intermetallic ScV2Ga4 in I4/mmm, no. 139
functional: r²SCAN
unit cell volume: 214.2 Å³
number of formula units Z: 2

beryllium aluminum oxide Be2Al2O5 in Cm, no. 8
functional: r²SCAN
volume of the conventional unit cell (18 atoms): 175.7 Å³
volume per atom: 9.760 Å³

Si3Ge4 in C2/m, no. 12
functional: Tersoff (force field)
unit cell volume: 600.9 Å³
number of atoms in the cell: 28

barium iron titanium oxide BaFe2TiO6 in R3, no. 146
functional: PBE
volume of the unit cell (hexagonal axes): 366.6 Å³
number of formula units Z: 3
volume per atom: 12.22 Å³

intermetallic MgRuIrAl in F-43m, no. 216
functional: HSE06
cell volume: 221.4 Å³
number of formula units Z: 4

Sr2SnZrO6 in Fm-3m
functional: WC
volume of the conventional unit cell (Z = 4): 554.9 Å³

molybdenum diphosphide (MoP2) in Cmc21, no. 36
functional: MACE-MPA-0 (machine-learned potential)
unit cell volume: 172.2 Å³
number of formula units Z: 4

cubic Laves phase W2Zr
functional: PW91
conventional cell volume: 450.6 Å³
number of formula units Z: 8
volume per atom: 18.77 Å³

Au7AgCu2CoO2 in P3m1, no. 156
functional: r²SCAN+rVV10
unit-cell volume: 188.8 Å³
number of formula units Z: 1

cesium bismuth hydride CsBiH in P-1, no. 2
functional: PBEsol
cell volume V (6 atoms): 206.9 Å³
volume per atom: 34.49 Å³

intermetallic Mn2Fe3Ni2 in I4mm, no. 107
functional: PBEsol
remark: doubtful
unit cell volume (14 atoms): 145.9 Å³

MgTlF3 in Pm-3m
functional: PET-OMat-S (machine-learned potential)
volume of the conventional unit cell (5 atoms): 71.23 Å³
volume per atom: 14.25 Å³

intermetallic Ta3NbNi2 in Amm2, no. 38
functional: HSE06
unit cell volume: 184.2 Å³
number of formula units Z: 2

magnesium phosphide MgP2 in Pna21, no. 33
functional: HSEsol
conventional cell volume (Z = 4): 272.4 Å³
volume per atom: 22.70 Å³

PbGe in P63mc
functional: LDA
unit-cell volume: 233.9 Å³
number of formula units Z: 4

Zr3GeO8 in I-42m
functional: r²SCAN
unit-cell volume (Z = 2): 264.0 Å³

sodium indium gallium oxide Na3In2GaO6 in P-31m, no. 162
functional: r²SCAN+rVV10+SOC
unit cell volume: 141.6 Å³
number of atoms in the cell: 12
volume per atom: 11.80 Å³

intermetallic Y2Ag in P-62m, no. 189
functional: PET-OMAD-S (machine-learned potential)
unit cell volume: 236.9 Å³
number of atoms in the cell: 9

intermetallic ScPt2Ga4 in R-3m, no. 166
functional: PBEsol
unit cell volume (hexagonal axes, Z = 3): 343.5 Å³
volume per atom: 16.36 Å³

indium monotelluride (InTe) in C2/m, no. 12
functional: r²SCAN+rVV10
volume of the unit cell (Z = 4): 287.4 Å³
volume per atom: 35.93 Å³

Lu3NiZn3Ge2 in P-62m
functional: r²SCAN
unit cell volume (9 atoms): 159.9 Å³
volume per atom: 17.77 Å³

W2SSe3 in C2/m
functional: r²SCAN+D3(BJ)
volume of the conventional unit cell: 478.6 Å³
number of atoms in the cell: 24

Pu2InGe in P4/mmm
functional: LDA
remark: not the ground state
unit-cell volume (Z = 1): 85.89 Å³

cesium indium iodide CsIn4I5 in R-3m, no. 166
functional: r²SCAN
unit-cell volume (hexagonal axes, Z = 3): 1364 Å³

barium nickel tungstate (Ba2NiWO6) in Fm-3m, no. 225
functional: r²SCAN0
unit-cell volume (40 atoms): 519.6 Å³

intermetallic Sn3CuPd2 in R-3c, no. 167
functional: PBEsol
volume of the conventional unit cell (hexagonal axes): 695.9 Å³
number of atoms in the cell: 36

NaCaBi in Pnma
functional: PBE
unit cell volume (12 atoms): 374.9 Å³

GaIn3AsSb3 in Pm, no. 6
functional: HSEsol
volume of the unit cell: 246.8 Å³
number of formula units Z: 1

dimolybdenum nitride (Mo2N) in R-3m, no. 166
functional: SOGGA
volume of the conventional unit cell (hexagonal axes, 9 atoms): 105.1 Å³
volume per atom: 11.67 Å³

Pb7S5Se2 in R-3m, no. 166
functional: HSE06
cell volume (hexagonal axes): 1149 Å³
number of atoms in the cell: 42

magnesium cobalt oxide Mg2Co3O5 in I-4m2, no. 119
functional: PBEsol
cell volume V (20 atoms): 222.1 Å³

Ga5PN2Sb2 in R3m, no. 160
functional: PBEsol
cell volume (hexagonal axes): 579.2 Å³
number of atoms in the cell: 30